G0W0@r2SCAN predicts that ZnGa₂O₄ spinel has a calculated band gap by G0W0 of 5.06 eV.
HSE06 predicts that Ge4 K10 S14 Se3 Zn4 (R3m) has a volume of 28.0 Å³ per atom.
r2SCAN+rVV10 with HSE06 band edges predicts that O on Se's site in Hg2P2Se6 (C2/c) (site 8f at 0.21 0.11 0.16) has an emission width at 300 K (hole capture at charge -2) of 0.46 eV.
r2SCAN+rVV10 gives C₁₄H₁₂N₂O₄ (P1̄) an electron mass (at 11° from a) of 2.1 m_e and an electron mass (at 2° from [11−1]) of 9.6 m_e.